* Ba5Pt2O9 in P321, trigonal: DFT (r2SCAN) formation energy per atom -2.18 eV atom⁻¹